r2SCAN+U fit to orders, Monte Carlo predicts that NaFeO2 in P41212 (transition: Néel) has a Néel temperature from energy mapping of 714 K. Experiment gives NaFeO2 (β, Pna21) a Néel temperature of 723 K (weak ferromagnetism sets in at same temperature).